DFT results

According to r2SCAN meta-GGA, ZrPd7Sn2 (I4/mmm) has a calculated Eg of 0.00 eV.

At the HSE06 hybrid DFT level, double perovskite barium gadolinium niobate (No. 87) shows a calculated Eg of 4.55 eV.

At the r2SCAN+rVV10 with HSE06 band edges level, a thulium atom occupying a barium lattice site in hexagonal antiperovskite Ba₃SbN (under the most favorable growth conditions for the defect) (remark: further charges may be stable) shows a charge-state 0 formation energy (EF at the VB maximum) of 1.99 eV.

According to r2SCAN+rVV10, C₁₂S₂Cl₁₀ (No. 15) has a hole effective mass along [101] of 2.1 m_0 and a mh* along b of 3.7 m_0.

According to r2SCAN meta-GGA, La₃IrIn₃Ge₂ (No. 189) has a La 5d PDOS per atom integrated over occupied states of 2.2, an occupied La 5d band centre relative to EF of -2.47 eV, a La 4f PDOS per atom integrated over occupied states of 0.2, an occupied La 4f band centre relative to EF of -1.91 eV, an Ir 5d PDOS per atom integrated over occupied states of 8.0 and an occupied Ir 5d band centre relative to EF of -2.63 eV.

At the rev-vdW-DF2 level, germanium ditelluride (No. 122) shows a mass density of 5.52 g/cc, an energy above the convex hull of competing phases of 99 meV atom⁻¹ and a density of states at the Fermi level of 0.11 per eV per atom.

According to r2SCAN+rVV10, tetragonal BaNb₄O₆(100) deposited on cubic VN(100), lattice match 2 has a W_sep of 3.56 J m⁻², a shortest interatomic distance across the interface of 2.07 angstrom and a work function difference (BaNb₄O₆ minus VN) of -0.468 eV.

According to r2SCAN+rVV10, K2CuAuI6 (I4/mmm) has a ΔEf of -0.70 eV per atom.

According to r2SCAN meta-GGA, ZrRuSi (No. 189) has a relative change in cell parameter a (%) for a relative volume change of 1% of 0.31 and a percent change in lattice parameter c per 1% change in volume of 0.38.

At the r2SCAN+rVV10 level, P63/mmc C(0001) on R-3m Bi2Te3(0001) shows a shortest interatomic distance across the interface of 3.61 angstrom.

At the r2SCAN+U level, BaSrFe4O8 (Cmc21) shows an incompressibility of 75 GPa.

At the r2SCAN+rVV10 level, C₈H₉I₃O₂Te (No. 2) shows a formation energy relative to the convex hull of 213 meV atom⁻¹, a cohesive energy of 4.30 eV per atom, a mass density of 3.08 g/cc and a formation energy E_f calculated with spin–orbit coupling (SOC) of -0.157 eV per atom.

According to r2SCAN+rVV10 with HSE06 band edges, tetragonal AlInP₂(100) [zincblende (110)] on rhombohedral InSe(0001) has an Ev(AlInP₂) - Ev(InSe) of -0.0800 eV and an Ec(AlInP₂) - Ec(InSe) of 0.983 eV.

According to DFT (PBEsol), MgYAl4 (Immm) has a ΔEf of -0.27 eV per atom.

At the r2SCAN meta-GGA level, yttrium molybdate (No. 32) shows an average QTAIM charge of Y of 2.35 e, an average QTAIM charge of Mo of 2.76 e and an average QTAIM charge of O of -1.08 e.

According to r2SCAN meta-GGA, Y₂HgOsO₈ (No. 65) has a me* (DOS) of 1.3 m_0, an effective density of states at the conduction band edge at room temperature of 3.9e+19 cm^-3, an energy separation to the next conduction band of 0.41 eV, an effective mass (holes) of 0.49 m_0, a hole density-of-states effective mass of 2.1 m_0 and an effective density of states in the valence band at room temperature of 7.6e+19 cm^-3.

According to DD-PBE0, a silicon atom occupying a sulfur lattice site in indium monosulfide (No. 58) (substituted fraction x = 1/16) has a calculated largest gap near EF of 1.956 eV and a calculated ε(lowest unoccupied) − ε(highest occupied) of 1.956 eV. Experimentally, undoped InS (β, orthorhombic, Pnnm) has a band gap of 2.07 eV (indirect).

At the r2SCAN with spin–orbit coupling level, Sc₂FeRu₃ (No. 166) shows an orbital contribution to the Sc magnetic moment with spins oriented along the c axis of -0.006 μB, an orbital contribution to the Fe magnetic moment with spins oriented along the c axis of 0.047 μB, an orbital contribution to the Ru magnetic moment with spins oriented along the c axis of 0.011 μB, a Sc orbital moment for magnetization along the a axis of -0.003 μB, a Fe orbital moment for magnetization along the a axis of 0.057 μB and a Ru orbital moment for magnetization along the a axis of 0.009 μB.

According to r2SCAN+rVV10, Ca6RhPd (C2/m) has a nearest-neighbour Ca–Rh distance of 2.76 angstrom and a nearest-neighbour Ca–Pd distance of 2.84 angstrom.

At the r2SCAN meta-GGA level, Ta3S4 (P63/m) shows a ΔEf of -1.15 eV per atom.

At the HSE06 with spin–orbit coupling level, free holes in Ba₅P₄ (No. 64) shows a thermopower at 600 K for a doping level of 1e+18 cm⁻³ of 604 uV/K, a thermopower at 600 K for a doping level of 1e+19 cm⁻³ of 407 uV/K, a thermopower at 600 K for a doping level of 1e+20 cm⁻³ of 220 uV/K and a thermopower at 600 K for a doping level of 1e+21 cm⁻³ of 79 uV/K.

According to DFT-LDA, GeBi₂Se₄ (No. 166) has a lowest Γ-point phonon frequency excluding acoustic modes (imaginary reported as negative) of 36.25 cm-1.

According to r2SCAN meta-GGA, BaCa₂Ga (No. 123) has a Drude plasma frequency of 3.34 eV, a vF,rms of 4.87 ×10⁵ m/s, a ρλ of 24.3 ×10⁻¹⁶ Ω m², a lowest plasma frequency ωp of 0.77 eV, a maximum plasma frequency of 4.06 eV and an electrical resistivity times electron mean free path (ρ·λ) for transport along the best axis of 16.7 ×10⁻¹⁶ Ω m².

According to r2SCAN+rVV10 and r2SCAN, cadmium hydroxychloride (No. 186) has an electron polaron coupling constant α of 1.89, an electron-polaron binding energy Eb of 69 meV, a conduction-band polaron mass of 0.46 m_0, a dimensionless Fröhlich hole–phonon coupling constant of 5.99 and a mean longitudinal optical phonon energy of 35 meV.